DFT results

With r2SCAN+rVV10, we obtain for ZrO2-Ta2O5-Al2O3 glass (molar ratio 72.6:17.2:10.2) (remark: a learned potential made the glass) a density ρ of 6.025 g/cm^3, a Young modulus of 127.804 GPa, a mean coordination of the cations of 6.082, a bond length (mean) of 2.056 Å and a formation energy relative to the pure elements of -3.404 eV per atom.
Calculations on AgGa3Al12 (space group P4/mmm) with r²SCAN yield a V/N of 16.7 Å³/atom.
With DFT-LDA, we obtain for Fe2PtAlC (space group P4/mmm, #123) (remark: doubtful) a bulk modulus B0 of 245 GPa.
With r²SCAN, we obtain for Ca10(PO4)6S (space group P-3, #147) a modulus of rigidity of 47 GPa and a Young modulus of 119 GPa.
With GGA-PBEsol, we obtain for Cu2HgSnSe2Te2 (space group Fmm2, #42) a frequency of the lowest Γ-point optical mode (negative values denote imaginary frequencies) of 33.59 cm⁻¹, an isotropic average of the lattice thermal conductivity tensor at 300 K of 2.118 W/m·K and a mean κ_lat of the monoisotopic crystal at T = 300 K of 2.129 W/m·K.
Calculations on AgCuAl2Te4 (space group I-42m, #121) with r2SCAN+SOC (remark: The undoped crystal's own electrons and holes change the coefficient by 10 μV/K or more up to 10¹⁸ per cm³ at 900 K, and the second set's often at heavier doping and lower temperature too. Those values hang on the gap, and on giving electrons and holes the same relaxation time. r2SCAN usually makes a gap too narrow. HSE06 gives these bands a gap of 1.30 eV) yield a Seebeck coefficient along a at zero doping and T = 600 K of -440 μV K⁻¹, a Seebeck coefficient along a at zero doping and T = 900 K of -315 μV K⁻¹, an undoped c-axis Seebeck coefficient at 600 K of -362 μV K⁻¹ and an undoped c-axis Seebeck coefficient at 900 K of -227 μV K⁻¹.
Calculations on Ti5MnFe4 (space group P4/mmm, #123) with r²SCAN yield an average interband ε₂ between 800 and 2500 nm of 20.
Calculations on CaZrN2 (space group R-3m) with r²SCAN yield a lattice thermal conductivity along the most conductive direction at 300 K (BTE, r2SCAN) of 14.68 W/m·K.
With r²SCAN, we obtain for a (110)-oriented surface of holmium aluminate (space group Pm-3m, #221) (remark: 4f levels left out) a surface IP of 6.92 eV.
With r²SCAN, we obtain for Ba2GaSn (space group P21/m, #11) a 5p-projected electron count per Ba site in the occupied bands of 6.0, a centre of gravity of the occupied Ba 5p states with respect to the top of the valence band of -14.05 eV, a 4s-projected electron count per Ga site in the occupied bands of 1.5, a centre of gravity of the occupied Ga 4s states with respect to the top of the valence band of -5.57 eV, a 4p-projected electron count per Ga site in the occupied bands of 2.7 and a centre of gravity of the occupied Ga 4p states with respect to the top of the valence band of -1.45 eV.
Calculations on BaMgAgBi2 (space group I-4m2, #119) with r2SCAN+rVV10 yield a calculated E_gap with SO coupling of 0.00 eV.
Calculations on YScCF2 (space group P3m1) with HSE yield a calculated smallest direct band-gap energy Eg,dir of 2.32 eV and a calculated E_gap with SO coupling of 1.98 eV.
Calculations on Pb5Sn2S5Se2 (space group R3m, #160) with GGA-PBEsol yield a bulk modulus B0 of 58 GPa.
Calculations on Mg6GeO8 (space group Fm-3m, #225) (for T = 300 K) with r²SCAN yield a median mean free path of heat carriers of 54 nm, a median group velocity vg of the heat carriers of 5.2 km/s and a median heat-carrier lifetime of 9.4 ps.
With r²SCAN, we obtain for Ti2Cd (space group I4/mmm) an enthalpy of formation of -0.09 eV per atom.
With r²SCAN, we obtain for Ti3Mo2Co (space group P4/mmm, #123) a magnetization M of 0.04 μ_B/atom.
Calculations on CaPd5Bi2 (space group Immm, #71) with r²SCAN yield a DOS at the Fermi level of 0.47 per eV per atom.
Calculations on Ca on Rb's site in rock-salt RbH (space group Fm-3m) (in equilibrium with the phases into which the crystal would decompose) with r2SCAN+rVV10 with HSE06 band edges yield a formation energy at the VBM for charge state +1 of -2.21 eV and a formation energy at the VBM for charge state 0 of 1.56 eV.
With OFR2, we obtain for Ta5Nb4 (space group I4/mmm, #139) (remark: doubtful: it includes the strain energy of another functional's geometry) an enthalpy of formation of 0.00 eV per atom.
With r²SCAN, we obtain for Ba2Mg3AgSn4 (space group P-4m2) an Im ε_inter at ħω = 3 eV of 17 and an Im ε_inter at ħω = 5 eV of 4.8.
With r²SCAN, we obtain for strontium pyroniobate (space group Cmc21, #36) an electron DOS effective mass of 1.5 m0, an effective density of states for electrons at T = 300 K of 4.7e+19 cm^-3, a gap to the next-higher conduction band of 0.08 eV, a hole effective mass mp* of 3.1 m0, a valence band DOS mass of 6.7 m0 and an effective density of states at the valence band edge at 300 K of 4.4e+20 cm^-3.
Calculations on Cl(O) in monoclinic zirconia (space group P21/c, #14) with r²SCAN yield a (+1/0) CTL above the VBM of 4.05 eV and a (0/−1) CTL above the VBM of 4.22 eV.
Calculations on MgIr2 (space group Fd-3m, #227) with r2SCAN+SOC yield an electronic DOS in a window of about ±0.2 eV centered on the Fermi energy of 0.901 states/eV per atom.
With r2SCAN with hybrid band edges, we obtain for an a-Mg0.6Nb0.4O1.6/GaN gate stack (remark: a learned potential made the glass) a hole barrier height of 1.60 eV.
Calculations on PdAu2Te6 (space group P-31m, #162) with r2SCAN+rVV10 yield a 5p-projected electron count per Te site in the occupied bands of 4.1 and a band center ε_5p − EF of occupied Te states of -3.50 eV.
With r2SCAN on a learned potential's paths, we obtain for migration of the B vacancy in tantalum diboride (space group I41/amd, #141) (path: the easiest) a migration barrier of 1.35 eV.
With r2SCAN+rVV10 and r2SCAN, we obtain for Sr5Bi2O2 (space group P4/mmm) a mean polar LO phonon energy of 26 meV.
With HSE12, we obtain for a (11-20)-oriented surface of SrCa2Zn2Ga2 (space group R-3m, #166) (d_slab = 11.2 Å) a calculated band gap Eg of 0.00 eV.
Calculations on CoPd2Pt5 (space group I4/mmm, #139) with r²SCAN yield a magnetization M of 0.00 μ_B/atom.
Calculations on LiRuO2 (space group Fd-3m, #227) with SCAN yield a site magnetic moment (max.) of 0.70 μB, a magnetisation μ0M of 0.32 T, an absolute DOS spin polarization at EF of 100 % and a magnetic energy difference ΔE = E_other − EFM (lowest-energy other order) of 30 meV per magnetic atom.
Calculations on Ti3InO (space group Pm-3m, #221) with r²SCAN yield a σ_abs/V for a small spherical nanoparticle in water at λ = 400–700 nm of 15 μm²/μm³ and a σ_abs/V for a small spherical nanoparticle in water at λ = 700–1350 nm of 5.3 μm²/μm³.
Calculations on O(Bi) in Al2BiSb (space group I-42d, #122) (in the growth regime where the defect forms most readily) with r2SCAN+rVV10 with HSE06 band edges yield a formation energy ΔEf with the Fermi level at the center of the bandgap of 3.17 eV.